Simulation summary

crystal; symmetry; system; theory; remark; result
Ag2GaGeSe4; I-4; -; r²SCAN+rVV10; -; "reflectance dip wavelength 720 nm; reflectance at the dip minimum 21 %"
NaPbB5O9; P2_1/c; substitutional iron impurity at the sodium site, growth conditions giving the lowest defect formation energy; r²SCAN with HSE06 band edges; -; ΔH_f (E_F = E_VBM + E_g/2) 1.21 eV
InSiS3; C2/m; substitutional chlorine impurity at the sulfur site, Wyckoff position 4i (0.31, 0, 0.11); r²SCAN+rVV10 with HSE06 band edges; further charges may be stable; "(1+/1-) charge transition level above the VBM 1.62 eV; (1+/1-) charge transition level below the CBM 0.66 eV"
Ba2PtO4; I4/mmm; -; r2SCAN meta-GGA; -; "reflectance dip wavelength 460 nm; reflectance at the dip minimum 9 %"
CsCl-type SrO; -; electron carriers; r²SCAN + spin-orbit coupling; -; "Seebeck coefficient at 300 K and a carrier concentration of 1e+18 cm⁻³ -511 uV/K; Seebeck coefficient at 300 K and a carrier concentration of 1e+19 cm⁻³ -315 uV/K; Seebeck coefficient at 300 K and a carrier concentration of 1e+20 cm⁻³ -135 uV/K; Seebeck coefficient at 300 K and a carrier concentration of 1e+21 cm⁻³ -35 uV/K"
Cs2PbFeCl6; Immm; -; r²SCAN+U+rVV10; -; splitting between the top valence band and the next same-spin band 0.13 eV
KMnF3; I4/mcm; -; r²SCAN + spin-orbit coupling; -; magnetocrystalline anisotropy energy 0.0008 meV per magnetic atom
PdPbCl6; R-3m; -; r2SCAN meta-GGA; -; volume 28.7 Å³ per atom
Ag2GaBSe4; I-4; gallium-on-silver antisite defect, 2a site, fractional coordinates 0, 0, 0, growth limit where the defect forms most readily; r²SCAN with HSE06 band edges; further charges may be stable; "energy of formation for net charge +2 with the electron chemical potential at the VBM 0.48 eV; energy of formation for net charge +1 with the electron chemical potential at the VBM 1.52 eV; energy of formation for net charge 0 with the electron chemical potential at the VBM 2.66 eV"
NaInHfF6; P-31c; -; r²SCAN shifted to the HSE06 gap; -; "refractive index in the long-wavelength limit 1.56; electronic contribution to the dielectric constant 2.42; index of refraction n for 589 nm light 1.58; long-wavelength Δn 0.001; 589 nm birefringence 0.000; reciprocal dispersive power 29"
LiSrBO3; P2_1/c; -; r2SCAN meta-GGA; -; "mean net atomic charge of Li from Bader analysis 0.89 e; mean net atomic charge of Sr from Bader analysis 1.65 e; mean net atomic charge of B from Bader analysis 2.39 e; mean net atomic charge of O from Bader analysis -1.64 e"
Ta4W; R-3m; -; DFT (PBEsol); without LO-TO splitting; maximum zone-center phonon frequency (no LO-TO splitting) 175 cm⁻¹
SrNiPdSn2; I-4m2; Mössbauer hyperfine parameters of 119Sn; r2SCAN meta-GGA; -; "Sn Mössbauer shift δ (w.r.t. CaSnO3 or SnO2) 1.86 mm/s; quadrupole splitting (QS) at the Sn site -1.00 mm/s; V_zz at the Sn nucleus 12.0 ×10²¹ V/m²; EFG asymmetry (Sn) 0.16"
HfZr2B6; P6/mmm; -; PBEsol + spin-orbit coupling; -; "a-axis resistivity at 300 K 4.7 μΩ cm; ρ (I ∥ c) at 300 K 5.8 μΩ cm"
RuAl2; Fddd; substitutional zirconium impurity at the aluminum site, 1 of 16 replaced; optB88-vdW; doubtful: it includes the strain energy of another functional's geometry; substitutional energy 1.65 eV
orthorhombic CaZrO3(010)/face-centered cubic Pt(100) interface; -; -; r²SCAN+rVV10; "it rests on a soft mode; this method missed its lab check"; cross-plane DC dielectric constant of the film 47.0
Li2CePrO2Se2; P4mm; -; r2SCAN meta-GGA; -; "conduction-band density-of-states effective mass 5.4 mₑ; conduction-band effective DOS at 300 K 3.2e+20 cm^-3; energy of the next same-spin conduction band above the lowest conduction band 0.00 eV; density-of-states mass m_d* for holes 15 mₑ; effective density of states in the valence band at 300 K 1.5e+21 cm^-3; splitting between the top valence band and the next same-spin band 0.03 eV"
Ba5Ge2N6; C2/c; -; r2SCAN meta-GGA; -; bulk elastic modulus 68 GPa
K3AuSn4; Pmmn; (010) surface, ending in K over Sn; r2SCAN meta-GGA; -; "occupied surface-state energy relative to the VBM 0.15 eV; direction-averaged surface stress (tensile positive) 0.1 N/m"
Ir2Si contact on diamond(001); -; -; r2SCAN meta-GGA; -; interfacial energy σ 3.72 J m-2
W6AlSi; Pm-3; -; r2SCAN meta-GGA; -; "mean net atomic charge of W from Bader analysis -0.22 e; mean net atomic charge of Al from Bader analysis 1.84 e; mean net atomic charge of Si from Bader analysis -0.53 e"
Na4LiIO6; C2/m; -; r2SCAN meta-GGA; -; energy offset between the first and second valence bands 0.13 eV
TlCrPuO6; P-31c; -; r2SCAN meta-GGA; -; "hole effective mass in the ab plane 1.7 mₑ; m_h* (∥ c) 6.0 mₑ"
SrCa3S4; P4/mmm; -; vdW-DF; -; hole effective mass (harmonic mean over directions) 0.537 mₑ